{"formula": "MgCo₆SbAs₃", "sg": "P-6m2", "xc": "r²SCAN", "average QTAIM charge of Mg [e]": 1.66, "average QTAIM charge of Co [e]": 0.05, "average QTAIM charge of Sb [e]": -0.02, "average QTAIM charge of As [e]": -0.64}
{"formula": "Y₂Ti₂SiO₉", "sg": "C2/m", "xc": "r²SCAN", "average QTAIM charge of Y [e]": 2.31, "average QTAIM charge of Ti [e]": 2.34, "average QTAIM charge of Si [e]": 3.32, "average QTAIM charge of O [e]": -1.40}
{"formula": "La₂AgZn₆", "sg": "Fm-3m", "xc": "r²SCAN", "average QTAIM charge of La [e]": 1.35, "average QTAIM charge of Ag [e]": -0.59, "average QTAIM charge of Zn [e]": -0.35}
{"formula": "BaCaAu", "sg": "Pbca", "xc": "r²SCAN", "average QTAIM charge of Ba [e]": 0.99, "average QTAIM charge of Ca [e]": 1.21, "average QTAIM charge of Au [e]": -2.19}
{"formula": "BaSrRu₂Ge₂", "sg": "P4mm", "xc": "r²SCAN", "average QTAIM charge of Ba [e]": 1.10, "average QTAIM charge of Sr [e]": 1.27, "average QTAIM charge of Ru [e]": -0.61, "average QTAIM charge of Ge [e]": -0.58}
{"formula": "Li₂SnSe₃·7H₂O", "sg": "P-1", "xc": "r²SCAN+rVV10", "average QTAIM charge of Li [e]": 0.90, "average QTAIM charge of Sn [e]": 1.25, "average QTAIM charge of O [e]": -1.28, "average QTAIM charge of H [e]": 0.60, "average QTAIM charge of Se [e]": -0.86}
{"formula": "Y₅Bi₄Se", "sg": "I4/m", "xc": "r²SCAN+rVV10", "average QTAIM charge of Y [e]": 1.71, "average QTAIM charge of Bi [e]": -1.75, "average QTAIM charge of Se [e]": -1.55}
{"formula": "Ni₅Ga₃Si₂", "sg": "Cmcm", "xc": "r²SCAN", "average QTAIM charge of Ni [e]": -0.37, "average QTAIM charge of Ga [e]": 0.38, "average QTAIM charge of Si [e]": 0.36}
{"formula": "TlCuPaS₃", "sg": "Cmcm", "xc": "r²SCAN", "average QTAIM charge of Tl [e]": 0.68, "average QTAIM charge of Cu [e]": 0.44, "average QTAIM charge of Pa [e]": 2.19, "average QTAIM charge of S [e]": -1.10}
{"formula": "Ag₂InGaSe₄", "sg": "I-4", "xc": "r²SCAN+rVV10", "average QTAIM charge of Ag [e]": 0.33, "average QTAIM charge of In [e]": 1.15, "average QTAIM charge of Ga [e]": 1.09, "average QTAIM charge of Se [e]": -0.72}
{"formula": "K₂CeAg₂Se₄", "sg": "C2/m", "xc": "r²SCAN+rVV10", "average QTAIM charge of K [e]": 0.81, "average QTAIM charge of Ag [e]": 0.21, "average QTAIM charge of Ce [e]": 1.83, "average QTAIM charge of Se [e]": -0.97}
{"formula": "NaEuAs2O7", "sg": "C2", "xc": "r²SCAN", "average QTAIM charge of Na [e]": 0.91, "average QTAIM charge of Eu [e]": 2.21, "average QTAIM charge of As [e]": 2.86, "average QTAIM charge of O [e]": -1.26}
{"formula": "Ta₆NbGa", "sg": "Pm-3", "xc": "r²SCAN", "average QTAIM charge of Ta [e]": 0.14, "average QTAIM charge of Nb [e]": 0.04, "average QTAIM charge of Ga [e]": -0.91}
{"formula": "BaSr4Ca", "sg": "P4/mmm", "xc": "r²SCAN", "average QTAIM charge of Ba [e]": 0.40, "average QTAIM charge of Sr [e]": 0.20, "average QTAIM charge of Ca [e]": -1.21}
{"formula": "HgGe₂S₄", "sg": "I4/m", "xc": "r²SCAN+rVV10", "average QTAIM charge of Hg [e]": 0.02, "average QTAIM charge of Ge [e]": 1.43, "average QTAIM charge of S [e]": -0.72}
{"formula": "LaMgSi", "sg": "Pnma", "xc": "r²SCAN", "average QTAIM charge of La [e]": 1.24, "average QTAIM charge of Mg [e]": 1.38, "average QTAIM charge of Si [e]": -2.62}
{"formula": "SrPtP₂", "sg": "Cmcm", "xc": "r²SCAN", "average QTAIM charge of Sr [e]": 1.45, "average QTAIM charge of Pt [e]": -0.55, "average QTAIM charge of P [e]": -0.45}
{"formula": "BaPdPtZn", "sg": "R3m", "xc": "r²SCAN", "average QTAIM charge of Ba [e]": 1.28, "average QTAIM charge of Pd [e]": -0.56, "average QTAIM charge of Pt [e]": -1.02, "average QTAIM charge of Zn [e]": 0.30}
{"formula": "Hf₄TiC₅", "sg": "I4/m", "xc": "r²SCAN", "average QTAIM charge of Hf [e]": 2.06, "average QTAIM charge of Ti [e]": 1.80, "average QTAIM charge of C [e]": -2.01}
{"formula": "Hf₈C₃N₂", "sg": "C2/m", "xc": "r²SCAN", "average QTAIM charge of Hf [e]": 1.37, "average QTAIM charge of C [e]": -2.32, "average QTAIM charge of N [e]": -2.00}
{"formula": "CaBiTeO₆", "sg": "P-31c", "xc": "r²SCAN", "average QTAIM charge of Ca [e]": 1.68, "average QTAIM charge of Bi [e]": 2.22, "average QTAIM charge of Te [e]": 3.40, "average QTAIM charge of O [e]": -1.22}
{"formula": "Tl₂CuAsO₄", "sg": "P2₁", "xc": "r²SCAN", "average QTAIM charge of Tl [e]": 0.75, "average QTAIM charge of Cu [e]": 0.63, "average QTAIM charge of As [e]": 2.75, "average QTAIM charge of O [e]": -1.22}
{"formula": "Cd₃BeS₄", "sg": "P-43m", "xc": "r²SCAN", "average QTAIM charge of Cd [e]": 0.92, "average QTAIM charge of Be [e]": 1.68, "average QTAIM charge of S [e]": -1.11}
{"formula": "LiLuSn", "sg": "P6₃mc", "xc": "r²SCAN", "average QTAIM charge of Li [e]": 0.84, "average QTAIM charge of Lu [e]": 1.48, "average QTAIM charge of Sn [e]": -2.31}